Computed values

HSE run on polar orthorhombic HfO2 (Pca21), Sr-F pair (Sr_Hf–F_O) (remark: the host may rearrange around F_O–Sr_Hf(+2)) finished: net spin moment (charge +2) = 1 μB
HSE run on monoclinic Ga2O3, N-Be pair (N_O–Be_Ga) (remark: Be_Ga–N_O(+6) has rearranged away from the named sites; the host may rearrange around Be_Ga–N_O(+6); Be_Ga–N_O(+6) may not be converged) finished: net spin moment (charge +6) = 0 μB
HSE run on rutile GeO2, Si-As pair (Si_Ge–As_Ge) finished: net spin moment (charge +1) = 0 μB, net spin moment (charge -1) = 0 μB
HSE run on wurtzite GaN, C-C pair (C_Ga–C_Ga) finished: net spin moment (charge +3) = 1 μB, net spin moment (charge +2) = 0 μB, net spin moment (charge +1) = 1 μB, net spin moment (charge 0) = 0 μB, net spin moment (charge -1) = 1 μB, net spin moment (charge -2) = 0 μB
HSE run on α-Al2O3 (R-3c), Zn-C pair (Zn_Al–C_Al) (remark: C_Al–Zn_Al(-3) has rearranged away from the named sites; the host may rearrange around C_Al–Zn_Al(-3)) finished: net spin moment (charge -3) = 1 μB
HSE run on wurtzite ZnO (P63mc), S-N pair (S_O–N_O) (remark: N_O–S_O(+4) may not be converged; N_O–S_O can rearrange into a lower defect) finished: net spin moment (charge +4) = 1 μB
HSE run on monoclinic ZrO2, substitutional Al impurity at the Zr site finished: net spin moment (charge 0) = 1 μB, net spin moment (charge -1) = 0 μB
HSE run on wurtzite AlN (P63mc), Zr-Si pair (Zr_Al–Si_Al) (remark: the host may rearrange around Si_Al–Zr_Al(-1)) finished: net spin moment (charge -1) = 1 μB